| Compound | Space group | Functional | Result |
|---|---|---|---|
| C12HNF10 | C2 | r2SCAN+rVV10 | V$_{zz}$(H) 3.64 ×10²¹ V/m²; hydrogen electric field gradient (EFG) asymmetry parameter 0.23; modulus of the hydrogen nuclear quadrupole coupling e²Qq/h 0.251 MHz; maximum hydrogen nuclear quadrupole resonance (NQR) frequency 0.203 MHz; V$_{zz}$(N) -11.4 ×10²¹ V/m²; nitrogen electric field gradient (EFG) asymmetry parameter 0.24 |
| C$_{8}$H$_{7}$EuO$_{9}$S | #2 | r2SCAN+rVV10 | V$_{zz}$(S) -1.92 ×10²¹ V/m²; sulfur electric field gradient (EFG) asymmetry parameter 0.33; modulus of the sulfur nuclear quadrupole coupling e²Qq/h 3.22 MHz; maximum sulfur nuclear quadrupole resonance (NQR) frequency 1.64 MHz |
| YZr$_{2}$Ru$_{3}$ | #123 | DFT-r2SCAN | V$_{zz}$(Y) -2.32 ×10²¹ V/m²; yttrium electric field gradient (EFG) asymmetry parameter 0.00; V$_{zz}$(Zr) 0.49 ×10²¹ V/m²; zirconium electric field gradient (EFG) asymmetry parameter 0.00; modulus of the zirconium nuclear quadrupole coupling e²Qq/h 2.07 MHz; maximum zirconium nuclear quadrupole resonance (NQR) frequency 0.620 MHz |
| ThRb2I4Br2 | C2/m, no. 12 | r2SCAN+rVV10 | V$_{zz}$(Br) 2.86 ×10²¹ V/m²; bromine electric field gradient (EFG) asymmetry parameter 0.65; modulus of the bromine nuclear quadrupole coupling e²Qq/h 21.3 MHz; maximum bromine nuclear quadrupole resonance (NQR) frequency 11.4 MHz |
| TiMnSi | #189 | DFT-r2SCAN | V$_{zz}$(Ti) -0.83 ×10²¹ V/m²; titanium electric field gradient (EFG) asymmetry parameter 0.33; modulus of the titanium nuclear quadrupole coupling e²Qq/h 4.98 MHz; maximum titanium nuclear quadrupole resonance (NQR) frequency 1.05 MHz; V$_{zz}$(Mn) 1.80 ×10²¹ V/m²; manganese electric field gradient (EFG) asymmetry parameter 0.25 |
| TlRa2Cu2CmO7 | Pmm2 | r2SCAN+U | V$_{zz}$(Tl) -40.2 ×10²¹ V/m²; thallium electric field gradient (EFG) asymmetry parameter 0.88; V$_{zz}$(Ra) -11.6 ×10²¹ V/m²; radium electric field gradient (EFG) asymmetry parameter 0.28; V$_{zz}$(Cu) -6.81 ×10²¹ V/m²; copper electric field gradient (EFG) asymmetry parameter 0.06 |
| SrCu$_{2}$GeS$_{4}$ | #5 | DFT-r2SCAN | V$_{zz}$(Sr) 2.82 ×10²¹ V/m²; strontium electric field gradient (EFG) asymmetry parameter 1; modulus of the strontium nuclear quadrupole coupling e²Qq/h 20.8 MHz; maximum strontium nuclear quadrupole resonance (NQR) frequency 3.17 MHz; V$_{zz}$(Cu) 8.61 ×10²¹ V/m²; copper electric field gradient (EFG) asymmetry parameter 0.64 |
| Y$_{2}$Pd$_{6}$P$_{3}$ | #189 | DFT-r2SCAN | V$_{zz}$(Y) 3.80 ×10²¹ V/m²; yttrium electric field gradient (EFG) asymmetry parameter 0.00; V$_{zz}$(P) 0.65 ×10²¹ V/m²; phosphorus electric field gradient (EFG) asymmetry parameter 0.44 |